r²SCAN+U gives Mg2Mo3O8 [P63mc] (at 300 K) a κph ∥ a of 23 W m-1 K-1, a phonon thermal conductivity along b of 23 W m-1 K-1 and a κL along c of 12 W m-1 K-1.
r2SCAN predicts that orthorhombic HfTi₃Ru₄ [#47] has a bulk elastic modulus of 222 GPa.
r2SCAN gives tetragonal Sc₂CoPt [#123] a real relative permittivity (n² − k²) at 633 nm of -0.35 and an imaginary relative permittivity (2nk) at 633 nm of 12.
r2SCAN gives BaCa2Y6O12 [P-6] a mass density of 5.14 g/cm3, an E_hull (compound itself excluded from the hull) of 39 meV atom⁻¹ and a cohesion energy of 6.71 eV/atom.
r²SCAN+rVV10 gives rhombohedral BaSrIrGe [#160] a ρλ figure of merit along the worst transport axis of 100 ×10⁻¹⁶ Ω m².
r²SCAN+rVV10 predicts that monoclinic La₄AsSeS₂ [#10] has a volume per atom of 27.0 Å³/atom.
r2SCAN predicts that orthorhombic Zn₂TiON₂ [#36] has a static relative permittivity of 12.5.
r²SCAN+rVV10 with HSE06 band edges gives vanadium incorporated on the zinc sublattice in spinel Y₂ZnSe₄ (at the defect's most favorable μ limit) (remark: further charges may be stable) a defect formation energy with EF halfway between the VBM and CBM of 0.30 eV.
r²SCAN+rVV10 gives orthorhombic Y₃TaO₇(110)/trigonal CaMg₂As₂(0001) a W_sep of 1.14 J/m², a minimum interfacial distance of 2.00 Å and an interface dipole barrier of -0.38 eV.
the RPA on formation and cohesion (on r²SCAN's orbitals) gives Mg2TeO5 [Cmcm] an E_coh (RPA) of 4.31 eV/atom.
vdW-DF3-opt1 predicts that tetragonal In₂Ga₂AlAs₅(100) [#119] (8.2-Å-thick slab) has a calculated band gap of 0.89 eV.
r²SCAN+rVV10 gives cubic TaRu₂Cd [#225] a total magnetic moment per atom of 0.00 μB/atom.
r²SCAN+rVV10 with HSE06 band edges predicts that trigonal Ti₂O(0001) on cubic CdSe(111)A (remark: this method failed a lab check: a barrier's change between two metals on one substrate) has a barrier height ΦBn of -0.48 eV and a barrier height ΦBp of 1.87 eV.
HSE06 with r²SCAN's spin-orbit shift predicts that a SnSe₂/GeS heterobilayer has a calculated Eg(GeS) of 2.38 eV and a calculated Eg(SnSe₂) of 1.45 eV.
HSE06 gives hexagonal NaBC [#194] a calculated min. direct gap of 1.47 eV.
r2SCAN predicts that tetragonal CaV₃O₆ [#137] has a total magnetic moment per atom of 0.50 μB/atom.